Simulation summary

Task: estimate the HSE result for SrMo2O2(P2O7)2 (space group P21/c).
Answer: electronic permittivity 3.07, refractive index 1.75, birefringence 0.045, reflectance below the gap 0.075 and electronic polarisability 28.6 Å³ per formula unit

Task: estimate the r²SCAN result for C4Mo3Nb5 (space group Cm).
Answer: density 8.227 g/cm³, mean distance to the nearest neighbour 2.144 Å, lattice constant a 10.76 Å, lattice constant b 6.223 Å, lattice constant c 4.827 Å and β of the conventional cell 90.45 °

Task: estimate the r2SCAN+rVV10 result for the Ga2AsP(001) [P-4m2] [zincblende (100)]/SrBi2Ta2O9(100) [Cmc21] interface.
Answer: shortest distance across 1.87 Å

Task: estimate the r2SCAN+U and HSE06 result for Na2Mn(SO4)2·2H2O (space group P21/c).
Answer: highest polar longitudinal frequency 3403 cm-1

Task: estimate the r2SCAN shifted to the HSE06 gap result for CsO6PuU (space group Imma).
Answer: refractive index at 589 nm (along a) 2.33, refractive index at 589 nm (along b) 2.10 and refractive index at 589 nm (along c) 2.16

Task: estimate the r2SCAN shifted to the HSE06 gap result for CMgN2 (space group P63/mmc).
Answer: refractive index at long wavelengths 1.86, electronic permittivity 3.47, refractive index at 589 nm 1.90, birefringence at long wavelengths 0.683, birefringence at 589 nm 0.732 and Abbe number 39

Task: estimate the r²SCAN result for Cu4Zn2Zr3 (space group P-3m1).
Answer: energy of formation -0.17 eV/atom

Task: estimate the SevenNet-l3i5 (machine-learned potential) result for Ti3AlC (space group Pm-3m) (+1.5% uniaxial strain along [110]).
Answer: lowest optical phonon at the zone centre (negative if imaginary) 163.9 cm⁻¹

Task: estimate the HSE result for Cs4F10Zn3 (space group Cmce).
Answer: calculated band gap 7.16 eV

Task: estimate the HSE result for Mo3RbTe3 (space group P63/m).
Answer: calculated band gap 0.00 eV

Q: What does PET-OMAD-S+D3(BJ) (machine-learned potential) give for I4LiSc (space group P2/m)?
A: The lowest optical phonon at the zone centre (negative if imaginary) is 54.08 cm⁻¹.

Task: estimate the HSE result for a B dopant on a P site in IrPZr (space group Pnma) (sublattice concentration 1/8).
Answer: density of states within about 0.4 eV of the Fermi level 0.236 states/eV per atom

Task: estimate the r2SCAN+U result for Al2CuO4 (010) (space group Imma).
Answer: surface energy 1.11 J/m2

Task: estimate the r²SCAN result for Au5Cu2Zn5 (space group C2/m).
Answer: mean Bader charge (Cu) 0.16 e, mean Bader charge (Au) -0.58 e and mean Bader charge (Zn) 0.51 e

Q: What does r2SCAN shifted to the HSE06 gap give for Cu4Dy4Rb2S9 (space group C2/m)?
A: The refractive index at long wavelengths is 2.47, the electronic permittivity is 6.10, the refractive index at 589 nm is 2.66, the birefringence at long wavelengths is 0.112, the birefringence at 589 nm is 0.159 and the onset of direct absorption at 1 per μm is 2.90 eV.

Task: estimate the GGA-PBEsol result for Be2Zn2Se3Te (space group R3m) (remark: without LO-TO splitting).
Answer: top optical phonon 541 cm-1